ZrNb$_4$Sn$_2$Si (I4/mcm, No. 140) / DFT-PBEsol / net magnetic moment 0.00 μB per formula unit
Co$_2$CuIn$_2$ (I4/mmm, No. 139) / DFT-PBEsol (remark: another spin order may be lower) / net magnetic moment 3.00 μB per formula unit
Fe$_7$Co$_5$Ni$_2$ (P2/m, No. 10) / DFT-PBEsol (remark: another spin order may be lower) / net magnetic moment 28.71 μB per formula unit
KIr$_2$Si$_2$ (I4/mmm, No. 139) / DFT-r2SCAN / net magnetic moment 0.00 μB per formula unit
RbMgCrBr$_6$ (P312, No. 149) / HISS (remark: another spin order may be lower) / net magnetic moment 3.00 μB per formula unit
KHgCl$_3$ (Pnma, No. 62) / r²SCAN+rVV10 / net magnetic moment 0.00 μB per formula unit
MnS (I-4m2) / DD-r²SCANH / net magnetic moment 0.00 μB per formula unit
Cs2NaNiCl6 (P-3m1) / r²SCAN+U+rVV10 / net magnetic moment 1.0 μB per formula unit